| Formula | Space group | Theory | Remark | Result |
|---|---|---|---|---|
| BiCe15O32 | Im-3m, cubic | r²SCAN | - | calculated density 7.28 g/cm^3; E_compound − E_competing phases 20 meV atom⁻¹; E_coh 6.72 eV atom⁻¹ |
| Ti0.42Ta0.23Zr0.19Al0.16Ox glass | - | r²SCAN+rVV10 | a learned potential made the glass | mass density (ρ) 5.223 g/cm^3; Young's modulus 117.099 GPa; mean cation coordination number 5.680; average distance between bonded atoms 1.977 angstrom; formation energy per atom -3.277 eV atom⁻¹ |
| SrSc3As3 | C2/m | r²SCAN | - | calculated density 4.47 g/cm^3; E_compound − E_competing phases 32 meV atom⁻¹; E_coh 4.60 eV atom⁻¹; density of states at the Fermi level 0.51 per eV per atom |
| Y4MnCoSi4 | P21/m | r²SCAN | - | calculated density 4.94 g/cm^3; E_compound − E_competing phases 14 meV atom⁻¹; E_coh 5.08 eV atom⁻¹; density of states at the Fermi level 0.41 per eV per atom |